First-principles data

## As₄PaRh₆ (#187)
r2SCAN results
conventional cell volume (11 atoms): 172.8 Å³
volume per atom: 15.71 Å³

## Mg₃O₈Zn₅ (#5)
rigid-ion Morse (force field) results
conventional cell volume: 394.3 Å³
number of formula units Z: 2

## Na₂SeSnTe₃Zn (#8)
PBEsol results
conventional cell volume (16 atoms): 534.3 Å³

## Zn2SeTe (R3m)
r2SCAN results
conventional cell volume (hexagonal axes): 307.5 Å³
number of formula units Z: 3
volume per atom: 25.62 Å³

## Cu₃PY (#99)
PBEsol results
conventional cell volume: 74.32 Å³
number of formula units Z: 1

## Ba₃Nb₄O₁₂ (#99)
r2SCAN results
conventional cell volume: 266.8 Å³
number of formula units Z: 1
volume per atom: 14.04 Å³

## As₄GeNa₈ (#227)
r2SCAN results
conventional cell volume: 2590 Å³
number of atoms in the cell: 104

## SSeTe₂Zn₄ (#156)
MACE-MPA-0 (machine-learned potential) results
conventional cell volume: 207.5 Å³
number of formula units Z: 1

## Hf₂O₈SiSn (#65)
r2SCAN results
conventional cell volume: 268.2 Å³
number of formula units Z: 2

## AlPt₆Zn₅ (#71)
r2SCAN results
conventional cell volume: 339.8 Å³
number of formula units Z: 2
volume per atom: 14.16 Å³

## Pb₄S₃Te (#221)
revTPSS results
conventional cell volume: 228.2 Å³
number of formula units Z: 1
volume per atom: 28.52 Å³

## Cd₄SeTe₃ (#160)
PBEsol results
conventional cell volume (hexagonal axes): 786.9 Å³
number of formula units Z: 3
volume per atom: 32.79 Å³

## rock salt PY
LAK results
conventional cell volume (8 atoms): 188.2 Å³

## Ba2ScBiNb2O9 (Cmmm)
r2SCAN results
conventional cell volume (Z = 2): 416.8 Å³

## Al₈Ti₃ (#12)
PET-OMat-S (machine-learned potential) results
conventional cell volume: 352.7 Å³
number of atoms in the cell: 22
volume per atom: 16.03 Å³

## MoS₈TiW₂ (#156)
GFN1-xTB (tight binding) results
remark: doubtful: it relaxed to a cell whose proportions differ from the given one's by over 8%
conventional cell volume: 204.8 Å³
number of formula units Z: 1
volume per atom: 17.07 Å³

## NaAuF4 (I4/mcm)
r2SCAN results
conventional cell volume: 329.0 Å³
number of atoms in the cell: 24
volume per atom: 13.71 Å³

## AlB₃N₃P (#156)
PET-OMAD-S+D3(BJ) (machine-learned potential) results
remark: doubtful: it relaxed to a cell whose proportions differ from the given one's by over 8%
conventional cell volume: 76.30 Å³
number of formula units Z: 1
volume per atom: 9.538 Å³

## MgO₂Zn (#166)
MACE-MPA-0+D3(BJ) (machine-learned potential) results
conventional cell volume (hexagonal axes): 115.5 Å³
number of formula units Z: 3
volume per atom: 9.627 Å³

## AuPt₅ (#65)
PBEsol results
conventional cell volume: 184.0 Å³
number of atoms in the cell: 12
volume per atom: 15.34 Å³

## BiSb₃Se₆ (#160)
r2SCAN+D3(BJ) results
conventional cell volume (hexagonal axes, 30 atoms): 824.1 Å³

## C₃NbTaTi (#156)
PET-MAD-S 1.6 (machine-learned potential) results
conventional cell volume (Z = 1): 65.14 Å³

## NbW2C2N (Amm2)
HISS results
conventional cell volume: 123.9 Å³
number of atoms in the cell: 12

## SnMoS2Se2 (P-3m1)
LDA results
conventional cell volume (Z = 1): 121.3 Å³

## BBi₄GaSb₂ (#156)
PBE results
conventional cell volume: 279.3 Å³
number of atoms in the cell: 8
volume per atom: 34.92 Å³

## Al₂Ni₃Sc (#164)
r2SCAN results
conventional cell volume: 77.76 Å³
number of atoms in the cell: 6

## ScCu2Ga3 (P6/mmm)
r2SCAN results
conventional cell volume: 91.85 Å³
number of atoms in the cell: 6

## Cd₄Cl₁₀Mg (#166)
r2SCAN+rVV10 results
conventional cell volume (hexagonal axes): 1089 Å³
number of formula units Z: 3

## LaAg3Al2 (Cmmm)
HSE06 results
conventional cell volume (12 atoms): 244.3 Å³
volume per atom: 20.36 Å³

## MnWO4 (P2/c)
r2SCAN+U+rVV10 results
conventional cell volume: 137.5 Å³
number of atoms in the cell: 12
volume per atom: 11.46 Å³

## NaS₂Sc (#160)
PBEsol results
conventional cell volume (hexagonal axes, 12 atoms): 239.5 Å³
volume per atom: 19.96 Å³

## MgGeSn2O6 (R3)
rev-vdW-DF2 results
conventional cell volume (hexagonal axes, Z = 3): 372.9 Å³
volume per atom: 12.43 Å³